Calculated properties

1. D022 Al3Nb: r²SCAN volume of the unit cell 126.1 Å³, number of formula units Z 2
2. CuAgCo6 (#12): HSE (remark: doubtful: the cell isn't fully relaxed) volume of the unit cell (16 atoms) 207.1 Å³, volume per atom 12.95 Å³
3. RuV2Si (#216): r²SCAN volume of the unit cell (16 atoms) 208.3 Å³
4. Ga2CdO4 (#82): r²SCAN volume of the unit cell (Z = 2) 200.2 Å³
5. VKCl3 (#62): r²SCAN+rVV10 volume of the unit cell (Z = 4) 480.8 Å³
6. Ni3Sn-type Rh3Mo: GGA-PBE volume of the unit cell 114.3 Å³, number of atoms in the cell 8
7. Hf3S (#63): r²SCAN volume of the unit cell 299.8 Å³, number of atoms in the cell 16
8. Sn3Zr2S7Se3 (#8): MACE-MPA-0+D3(BJ) (machine-learned potential) volume of the unit cell 689.5 Å³, number of formula units Z 2